Simulation summary

Task: estimate the r2SCAN+U+rVV10 result for VOBr (vanadium(III) oxybromide) (#59).
Answer: calculated band gap 1.44 eV

Task: estimate the hybrid DFT (HSE06) result for KAs4O6Br (#191) (constrained to the KAs4O6Cl lattice).
Answer: calculated band gap 4.31 eV

Q: What does optB88-vdW give for MgPt2Al (I4/mmm)?
A: The calculated band gap is 0.00 eV.

Q: What does hybrid DFT (HSE06) give for RbBa2(N3)5 (P2/c)?
A: The calculated band gap is 5.10 eV.

Task: estimate the DFT (r2SCAN) result for BaSr2IrO6 (C2/m).
Answer: calculated band gap 0.48 eV

Task: estimate the HSE06+D3 result for AlPGeS (#156) (constrained to the AlPSiS lattice).
Answer: calculated band gap 1.70 eV

Task: estimate the r2SCAN+rVV10 result for CsPdPS4 (#140).
Answer: calculated band gap 1.70 eV

Task: estimate the hybrid DFT (HSE06) result for VWO4 (#26).
Answer: calculated band gap 0.00 eV